{"compound": "TbCo₄Au", "space_group": "F-43m", "method": "PBEsol+DMFT", "electronic heat capacity coefficient γ [mJ/(mol K²)]": 113.64}
{"compound": "NbVPd₈", "space_group": "Cmmm", "method": "PBEsol+DMFT", "electronic heat capacity coefficient γ [mJ/(mol K²)]": 29.17}
{"compound": "Sr₂RuCuO₆", "space_group": "I4/m", "method": "PBEsol+DMFT", "electronic heat capacity coefficient γ [mJ/(mol K²)]": 88.85}
{"compound": "Fe₃Sn", "space_group": "P6₃/mmc", "system": "+1% biaxial (10-10) strain at constant perpendicular cell length", "method": "PBEsol+DMFT", "electronic heat capacity coefficient γ [mJ/(mol K²)]": 155.92}
{"compound": "Ti₂Cu₃", "space_group": "P4/nmm", "system": "+3.6% biaxial (001) strain at constant perpendicular cell length", "method": "PBEsol+DMFT", "electronic heat capacity coefficient γ [mJ/(mol K²)]": 14.125}
{"compound": "CrRh₅", "space_group": "Cm", "method": "PBEsol+DMFT", "electronic heat capacity coefficient γ [mJ/(mol K²)]": 22.080}
{"compound": "tetragonal MoGe₂", "method": "PBEsol+DMFT", "electronic heat capacity coefficient γ [mJ/(mol K²)]": 1.305}
{"compound": "β-Ti₃Au", "space_group": "Pm-3n", "method": "PBEsol+DMFT", "electronic heat capacity coefficient γ [mJ/(mol K²)]": 10.608}
{"compound": "YTi₂Co₃", "space_group": "P4/mmm", "method": "PBEsol+DMFT", "electronic heat capacity coefficient γ [mJ/(mol K²)]": 19.506}
{"compound": "RhAgPtAl5", "space_group": "P3m1", "method": "PBEsol+DMFT", "electronic heat capacity coefficient γ [mJ/(mol K²)]": 3.608}
{"compound": "MoPt2Au2", "space_group": "P-3m1", "method": "PBEsol+DMFT", "electronic heat capacity coefficient γ [mJ/(mol K²)]": 13.170}
{"compound": "LiCo2P2", "space_group": "I4/mmm", "method": "PBEsol+DMFT", "electronic heat capacity coefficient γ [mJ/(mol K²)]": 9.940}
{"compound": "V₂Sn", "space_group": "I4/mmm", "system": "-2% equibiaxial strain in (100)", "method": "PBEsol+DMFT", "electronic heat capacity coefficient γ [mJ/(mol K²)]": 6.801}
{"compound": "rock-salt VN", "space_group": "Fm-3m", "lab value": "Sommerfeld coefficient 8.6 mJ/(mol K²) (B1, low-temperature specific heat)", "method": "PBEsol+DMFT", "electronic heat capacity coefficient γ [mJ/(mol K²)]": 5.936}
{"compound": "HfTiWC2", "space_group": "R3m", "method": "PBEsol+DMFT", "electronic heat capacity coefficient γ [mJ/(mol K²)]": 3.935}
{"compound": "MgZr₃Ir₂NiZn₂", "space_group": "Amm2", "method": "PBEsol+DMFT", "electronic heat capacity coefficient γ [mJ/(mol K²)]": 15.408}